At the AM05 level, orthorhombic Al6Fe3HfTi2 (Imm2) shows a cell volume (24 atoms) of 326.9 Å³.